We ran r2SCAN on Zr4Co7Si6 (Im-3m) and found that its magnetization is 0.044 T and its DOS spin polarization at EF is 63 %.
We ran r2SCAN on Ni8Pt3Ga (Cm) and found that its magnetization is 0.51 T and its DOS spin polarization at EF is -61 %.
We ran r2SCAN+U+rVV10 on K6Co3Br14 (P3) and found that its magnetization is 0.018 T and its DOS spin polarization at EF is 40 %.
We ran r2SCAN+U on BaCaVF6 (P-31c) and found that its magnetization is 0.22 T.
We ran r2SCAN+U on Cu2GaF6 (Pnnm) and found that its magnetization is 0.10 T.
When ZrV2 (P63/mmc) is calculated with r2SCAN, the magnetization is 0.23 T and the DOS spin polarization at EF is -16 %.
When WMn2B4 (Immm) is calculated with r2SCAN, the magnetization is 0.82 T and the DOS spin polarization at EF is -29 %.
When Na2SrEuF8 (I-4m2) is calculated with r2SCAN, the magnetization is 0.34 T.